First-principles data

Q: What does HSE06 give for NpF3 (neptunium trifluoride) (P63/mmc)?
A: The net moment per formula unit is 4.0 μB.

Q: What does r2SCAN give for RbPaO3 (rubidium protactinium oxide) (Pm-3m)?
A: The net moment per formula unit is 0.00 μB.